monoclinic C14H18Cl4MoN2 [No. 12] by r²SCAN+rVV10 -> hole effective mass at 20° from [101] 2.6 m0, hole effective mass along the b axis 13 m0, hole effective mass at 23° from [10−1] 18 m0
monoclinic MnUF6·3H2O [No. 15] by r²SCAN+U -> unsigned on-site spin magnetic moment (Mn, w/ SOC) 4.23 Bohr magnetons, unsigned on-site spin magnetic moment (U, w/ SOC) 1.61 Bohr magnetons, total spin moment (SOC included) 6.90 μB per formula unit
orthorhombic Ba2SiO4 [No. 62], Ga_{Si}, 1 in 4 by DFT-r2SCAN -> calculated width of the largest electronic gap close to EF 4.756 eV, calculated ε(lowest unoccupied) − ε(highest occupied) 0.000 eV
Sc3Rh3Ge2Si [P-62m] by DFT-r2SCAN -> mean imaginary dielectric constant ε₂ due to interband transitions at wavelengths of 800 to 2500 nm 20